Calculated properties

When F7KSb2 (space group P21/c) is calculated with r2SCAN+rVV10, the stiffness matrix element C46 is 1.6 GPa.
When the gallium fluoride GaF2 (space group C2/c) is calculated with r²SCAN, the V/N is 13.3 A^3/atom.
When At2Cs2KNaO (space group Immm) is calculated with r²SCAN (remark: doubtful: the cell and its end members may not have kept one structure), the formation energy referenced to the I4/mmm phases of Cs2Na2OAt2 and Cs2K2OAt2 is -2.319 meV/atom.
We ran r²SCAN on BaF7Sb (space group P21/c) and found that its non-SOC r2SCAN band gap is 3.82 eV.
We ran r²SCAN on Nb3C2 (space group P-3m1) and found that its Nb 4d PDOS per atom integrated over occupied states is 4.0, its DOS-weighted average of E − EF over occupied Nb 4d states is -3.27 eV, its C 2p PDOS per atom integrated over occupied states is 3.2 and its DOS-weighted average of E − EF over occupied C 2p states is -4.51 eV.
We ran r²SCAN on the cobalt telluride Co5Te8 (space group P-3m1) and found that its magnetic moment is 0.20 μB per atom.
We ran r2SCAN+SOC on Sc2Co3Ru intermetallic (space group P63/mmc) and found that its μ_orb of Co (spins ∥ c) is 0.090 μ_B, its orbital moment of Co for a-axis magnetisation is 0.087 μ_B and its orbital moment of Ru for a-axis magnetisation is 0.032 μ_B.
We ran r²SCAN on BeAl2SiN4 (space group I-42m) (at 600 K) and found that its cubic-to-harmonic force ratio in percent at classical thermal displacements is 16, its percentage contribution of four-phonon processes to the scattering of heat-carrying phonons is 6 and its 100 × κC/(κP + κC) is 1.
When Cr2Cu5O18P4 (space group C2/m) is calculated with r2SCAN+U, the magnetic moment is 0.03 μB per atom.
We ran r²SCAN on Au3In (space group Pmmn) (remark: without LO-TO splitting) and found that its maximum zone-center phonon frequency (no LO-TO splitting) is 149 1/cm.
When the lithium strontium arsenide LiSrAs (space group P-6m2) is calculated with r2SCAN+rVV10, the hydrogenic acceptor level depth EA − EV is 38.9 meV, the effective Bohr radius of a hydrogenic acceptor is 10.9 Å, the hydrogenic donor binding energy is 53.9 meV, the effective Bohr radius of a hydrogenic donor is 8.3 Å and the static dielectric constant for point-charge screening is 16.6.
When AlSr2NbO6 (space group P4/mmm) is calculated with r²SCAN (remark: doubtful), the me* is 0.43 m₀.
When MnVO3 (space group P-1) is calculated with r2SCAN+U, the magnetic polarization J is 0.00 T and the energy by which FM order is favored over the best competing order is -7 meV per magnetic atom.
When the 237Np Mössbauer effect in sodium neptunium titanium sulfide Na2NpTiS4 (space group P2/m) is calculated with r²SCAN, the isomeric shift of Np referred to NpAl2 is 6 mm/s.
We ran OFR2 on the barium iridium oxide Ba2IrO4 (space group I4/mmm) ((100)-plane biaxial strain: +1.6%) and found that its DOS near EF (about ±0.2 eV) is 0.537 states/eV per atom.
We ran HSE06 on a Sn-for-In substitution paired with the H interstitial (Sn_In–H_i) in zinc-blende indium phosphide and found that its total magnetization for charge state q = +2 is 0 μ_B and its total magnetization for charge state q = 0 is 0 μ_B.
When the niobium chromium nitride Nb3CrN4 (space group R-3m) is calculated with SevenNet-l3i5 (machine-learned potential), the formation energy from the elements is -0.74 eV/atom.
When C8H12CdN6S4 (space group P21/c) is calculated with r2SCAN+rVV10, the energy above the hull (EAH) is 185 meV/atom, the cohesive energy is 4.34 eV/atom and the crystallographic density Dx is 1.95 g/cm3.
We ran r²SCAN on the lead aluminum tantalum oxide Pb2AlTaO6 (space group Fm-3m) and found that its magnetic moment is 0.00 μB per atom.
We ran r2SCAN+rVV10 on the lanthanum platinum nitride La5Pt2N2 (space group Ima2) and found that its formation energy from the elements is -1.20 eV/atom.
In the lab, unstrained TiAl (phase not stated) shows a band gap of 0 eV (metallic, no gap). When γ-TiAl (space group P4/mmm) (+3% shear strain between [110] and [001]) is calculated with HSE06, the calculated E_gap is 0.00 eV.
When Mg3InBi intermetallic (space group Cmcm) is calculated with r2SCAN+rVV10, the abs(CQ) for Bi is 283 MHz and the max. NQR freq. (Bi) is 46.7 MHz.
When MgHf2C (space group P63/mmc) is calculated with LDA, the DOS near EF (about ±0.2 eV) is 0.697 states/eV per atom.
We ran r²SCAN on SrMg (space group Pm-3m) and found that its dω/dP of the highest-frequency phonon is 11.6 cm-1/GPa, its Gruneisen parameter of the highest phonon mode is 1.39, its lowest mode gamma of vibrations at 50 cm-1 or higher is 1.39 and its bulk modulus B is 21 GPa.
We ran r2SCAN+rVV10 on the lithium scandium neptunium telluride Li4Sc3NpTe8 (space group R-3m) and found that its average atomic basin volume of lithium from Bader analysis is 4.2 Å3, its average atomic basin volume of scandium from Bader analysis is 12.0 Å3, its average atomic basin volume of neptunium from Bader analysis is 22.6 Å3 and its average atomic basin volume of tellurium from Bader analysis is 44.2 Å3.
We ran r²SCAN on the lanthanum gold silicide La2AuSi2 (space group C2/m) and found that its bulk elastic modulus is 77 GPa.
We ran r²SCAN on the zinc hafnium titanium nitride Zn3HfTi2N6 (space group C2/m) and found that its softest optical mode frequency at q = 0 (negative if unstable) is -128.5 1/cm.
We ran r2SCAN+rVV10 on the thallium calcium bromide Tl2CaBr4 (space group Pbam) and found that its Vzz at the Tl nucleus is 6.36 ×10²¹ V/m², its Tl-site field-gradient asymmetry parameter is 0.87, its Vzz at the Ca nucleus is 1.18 ×10²¹ V/m², its Ca-site field-gradient asymmetry parameter is 0.79, its abs(CQ) for Ca is 1.16 MHz and its max. NQR freq. (Ca) is 0.232 MHz.
We ran r²SCAN on ScRh2Bi intermetallic (space group Fm-3m) and found that its magnetic moment is 0.16 μB per atom.
When Ag2HgSSe3Sn (space group Cm) is calculated with r2SCAN+SOC (remark: The undoped crystal's own electrons and holes change the coefficient by 10 μV/K or more up to 10¹⁸ per cm³ at 300 K, up to 10¹⁹ at 600 K and up to 10²⁰ at 900 K, and the second set's often at heavier doping and lower temperature too. Those values, of which some even have their sign reversed, hang on the gap, and on giving electrons and holes the same relaxation time. r2SCAN usually makes a gap too narrow. HSE06 gives these bands a gap of 0.57 eV), the undoped electrical conductivity over relaxation time along the third principal axis at 300 K is 0.081 ×10¹⁸ per Ω m s, the undoped electrical conductivity over relaxation time along the third principal axis at 600 K is 0.71 ×10¹⁸ per Ω m s and the undoped electrical conductivity over relaxation time along the third principal axis at 900 K is 1.9 ×10¹⁸ per Ω m s.
When Fe5Co4Pt intermetallic (space group P4/mmm) (uniaxially strained by +2.4% along [001]) is calculated with LDA, the DOS near EF (about ±0.2 eV) is 0.858 states/eV per atom, the spin polarization P close to the Fermi level is -58.49 % and the largest local magnetic moment (spin contribution) is 2.800 μ_B.
When the tantalum platinum nitride Ta3PtN (space group Pm-3m) is calculated with r²SCAN, the formation energy from the elements is -0.73 eV/atom.